Computed values

[r2SCAN with the coupling to phonons] intermetallic TiNbCu (space group P4/nmm, tetragonal), spin-orbit: if heavy: r2SCAN electronic specific heat coefficient γ, including any spin-orbit correction = 10.62 mJ/(mol K²)
[hybrid DFT (HSE06)] c-boron nitride, Si-C pair (Si_B–C_B) (remark: shallow levels aren't counted): maximum stable charge = 2 e, min. stable charge state = 0 e
[HSE03] CaIn2As2 (space group P63/mmc): calculated bandgap energy = 0.3 eV
[PET-OMat-S (machine-learned potential)] iron hafnium silicide Fe2Hf3Si4 (space group C2/m, monoclinic): mean atomic volume = 15 Å³ per atom
[r2SCAN+rVV10 with HSE06 band edges] lithium hexachloroniobate (space group R-3, rhombohedral), Ti replacing Nb (Ti_Nb) (remark: The perfect crystal gains by a distortion that a defect or a carrier set off in another calculation, so it is probably unstable at 0 K, and these numbers are for the undistorted form): free-to-bound emission linewidth at 300 K (electron capture in charge state 0) = 0.68 eV
[DFT-PBEsol] intermetallic SrCa2LaRu (space group P4/mmm, tetragonal), neutral La-on-Ru antisite defect (La_Ru), 30-atom simulation cell: density of electronic states g(E) within roughly 0.4 eV on either side of the Fermi level = 0.884 states/eV per atom
[DFT (LDA)] scandium carbide Sc4C3 (space group I-43d, cubic), under biaxial strain of -2.4% in the (110) plane: calculated smallest direct gap = 0.164 eV
[r2SCAN+rVV10] film of MnTe (10-10) on NaYS2 (0001): work of separation = 0.237 J m-2, minimum distance across the interface d_min = 3.39 Å, interface dipole potential step ΔV = 0.845 eV
[DFT (r2SCAN)] Li2TlBi (space group Fm-3m): mean atomic volume = 23 Å³ per atom
[hybrid DFT (HSE06)] thallium vanadium fluoride Tl2VF5 (space group C2/c, monoclinic): calculated Eg^dir = 3.56 eV, bandgap calculated with spin–orbit coupling (SOC) = 3.54 eV
[DFT (r2SCAN)] Ta2RhAu (space group P4mm): average interband ε₂ between 800 and 2500 nm = 32
[r2SCAN+rVV10] film of CdSnP2 (100) on cubic C (100): minimum distance across the interface d_min = 1.87 Å
[DFT (r2SCAN)] vanadium nickel arsenide V6NiAs (space group Pm-3, cubic): formation enthalpy = -0.3 eV/atom
[hybrid DFT (HSE06)] intermetallic Fe2RhIr3 (space group Cmcm, orthorhombic): calculated bandgap energy = 0.0 eV
[r2SCAN with HSE06 band edges] cubic barium metastannate, interstitial Sn (Sn_i), optimal growth conditions for forming the defect (remark: further charges may be stable): formation energy E_f of the defect with charge 0 for a Fermi level at the top of the valence band = 7.59 eV
[r2SCAN+rVV10 shifted to the HSE06 gap] rubidium rhodium selenide Rb2RhSe2 (space group Immm, orthorhombic): index of refraction for a-polarized light (589 nm) = 0.22, refractive index n along [010] at λ = 589 nm = 2.55, refractive index along the c axis at 589 nm = 2.03
[r2SCAN + spin-orbit coupling] intermetallic RuPdPt6 (space group P4/mmm, tetragonal): Pd orbital magnetic moment (spin quantization axis along a) = 0.014 μB, orbital moment of Pd for c-axis magnetisation = 0.006 μB
[DFT (r2SCAN)] intermetallic NbRu2Pt (space group P4/mmm, tetragonal): reflectivity (450 nm) = 67 %, reflectivity (550 nm) = 65 %, reflectivity (633 nm) = 63 %, reflectivity (650 nm) = 62 %
[DFT (r2SCAN)] RhPt6Ga (space group Fmmm): mean atomic volume = 15 Å³ per atom
[DFT (r2SCAN)] thallium copper fluoride Tl2CuF4 (space group I4/mmm, tetragonal): Cu-site μ_spin magnitude (incl. SOC) = 0.74 μB
[r2SCAN+U+rVV10] vanadium oxymonochloride (space group Pmmn, orthorhombic): largest atomic magnetic moment = 1.51 μB, saturation magnetization = 0.00 T, energy change from FM to the most stable non-FM ordering = -13 meV per magnetic atom [lab value: ordered moment = 1.48 μB (orthorhombic, for V, 4 K)]
[r2SCAN+rVV10] R-3m SmSI(0001) on Fm-3m MgSe(100): work of separation = 0.24 J m-2, minimum distance across the interface d_min = 3.54 Å, interface dipole potential step ΔV = -0.40 eV
[DFT (r2SCAN)] Cd2ZnSe2S (space group Cmc2_1, orthorhombic): density ρ = 5.24 g/cc, formation energy with respect to competing phases = 23 meV/atom, E_coh = 2.75 eV/atom
[DFT (r2SCAN)] CaTcSiO5 (space group C2/c): shear elastic modulus = 59 GPa, Young's modulus E = 153 GPa
[r2SCAN+rVV10] La6Sn2TeSe3 (space group C2/m): mean atomic volume = 32 Å³ per atom
[HSE06 + spin-orbit coupling] β-bismuth sesquioxide, electrons: thermoelectric power at 600 K and a carrier density of 1e+18 cm⁻³ = -455 uV/K, thermoelectric power at 600 K and a carrier density of 1e+19 cm⁻³ = -261 uV/K, thermoelectric power at 600 K and a carrier density of 1e+20 cm⁻³ = -98 uV/K
[DFT (r2SCAN)] intermetallic Mg3Au2Ga (space group Immm, orthorhombic): mean atomic volume = 19 Å³ per atom
[r2SCAN+rVV10 with HSE06 band edges] LaMg3Bi3 (space group R-3), Te on Bi's site, in the growth that favours it most (remark: further charges may be stable): formation energy E_f of the defect with charge +1 for a Fermi level at the top of the valence band = -0.16 eV, formation energy E_f of the defect with charge 0 for a Fermi level at the top of the valence band = 0.86 eV
[DFT (r2SCAN)] zinc hydroxide fluoride (space group Pnma, orthorhombic), at a temperature of 300 K: median phonon group velocity (heat-carrying modes) = 2.6 km s⁻¹, median τ of heat-carrying phonons = 5.0 ps
[r2SCAN+rVV10] Pr(HPO3)(H2PO2)·2H2O (space group P2_12_12_1, orthorhombic): elastic stiffness constant C44 = 7.8 GPa, elastic stiffness constant C55 = 5.8 GPa, elastic stiffness constant C66 = 14.8 GPa
[HISS] strontium iridium oxide Sr6IrO (space group P-31m, trigonal), +1.6% [0001] uniaxial strain, lateral dimensions fixed: density of electronic states g(E) within roughly 0.2 eV on either side of the Fermi level = 0.572 states/eV per atom, energy difference ΔE with respect to the unstrained lattice = 2.117 meV/atom, stress along the uniaxial loading direction (positive for tension) = 0.994 GPa
[r2SCAN with HSE06 band edges] ilmenite-type zinc metatitanate, Fe replacing Zn (Fe_Zn) (remark: further charges may be stable): (3+/+) level relative to the valence band maximum = 0.97 eV, (3+/+) level's depth below the conduction band minimum = 3.80 eV, (+/0) level relative to the valence band maximum = 3.05 eV, (+/0) level's depth below the conduction band minimum = 1.72 eV, (0/-) level relative to the valence band maximum = 4.12 eV